Computed values

Within AFQMC on cohesion (with the RPA's size correction), monoclinic Ca2O2F2 [C2/m] is found to have an AFQMC cohesive energy of 4.99 eV/atom and a fraction of the cohesive energy due to electron correlation of 32 %. orthorhombic LiSi2N3 [Cmc2_1] was studied in AFQMC on cohesion (with the RPA's size correction), where its AFQMC cohesive energy equals 5.62 eV/atom and its fraction of the cohesive energy due to electron correlation equals 36 %.